Calculated properties

According to PET-OMAD-S (machine-learned potential), monoclinic Ta4Mo (#12) has a lowest zone-centre optic mode frequency (negative when imaginary) of 83.11 cm^-1. At the DFT (PBEsol) level, rhombohedral In2Al3As2Sb3 (#160) (ε_biax = -4.5% in the (0001) plane, all other strains zero) shows a lowest zone-centre optic mode frequency (negative when imaginary) of 28.54 cm^-1. According to DFT (PBEsol), trigonal Co2AgAl (#156) (+2% strain along [1-100], no Poisson relaxation) has a lowest zone-centre optic mode frequency (negative when imaginary) of 70.72 cm^-1. According to DFT (PBEsol), Al3P2As (C222) (at 4.5 GPa) has a lowest zone-centre optic mode frequency (negative when imaginary) of 92.27 cm^-1, a mean κ_lat (T = 300 K) of 34.17 W m⁻¹ K⁻¹ and an average lattice thermal conductivity of the isotopically pure crystal at 300 K of 34.17 W m⁻¹ K⁻¹. According to DFT (PBEsol), tetragonal Mo2Ni (#140) (same cell size and shape as Ta2Ni) has a lowest zone-centre optic mode frequency (negative when imaginary) of 90.13 cm^-1. At the DFT (PBEsol) level, triclinic ZnYGaSe2STe (#1) shows a lowest zone-centre optic mode frequency (negative when imaginary) of 44.35 cm^-1. At the HSE06 hybrid DFT level, K2NiF4-type Ca2SiO4 (I4/mmm) (+4.5% shear strain between [001] and [100]) shows a lowest zone-centre optic mode frequency (negative when imaginary) of 196.3 cm^-1. According to HSE06+D3, tetragonal CHN (I4mm) (at 1.5 GPa) has a lowest zone-centre optic mode frequency (negative when imaginary) of 240.8 cm^-1. According to HSE06 hybrid DFT, cubic Ni6Zn2C (#225) has a lowest zone-centre optic mode frequency (negative when imaginary) of 126.0 cm^-1. At the DFT (PBEsol) level, Ca2SeH2 (I4/mmm) (on the lattice of Sr2SeH2) shows a lowest zone-centre optic mode frequency (negative when imaginary) of 40.43 cm^-1, a mean high-frequency relative permittivity of 5.588, a polarization-averaged long-wavelength refractive index of 2.364 and a n_e − n_o of -0.002. According to DFT-LDA, orthorhombic SiGe5 (#44) has a lowest zone-centre optic mode frequency (negative when imaginary) of 82.93 cm^-1. According to r2SCAN meta-GGA, Rh2O3(II)-type In2O3 (under uniaxial strain of -0.75% in the [010] direction) has a lowest zone-centre optic mode frequency (negative when imaginary) of 95.41 cm^-1, a mean high-frequency relative permittivity of 4.665 and a polarization-averaged long-wavelength refractive index of 2.160. Experimentally, unstrained In2O3 (Ia-3) has an electronic permittivity of 3.95 and a refractive index of 1.95 (at 1250 nm).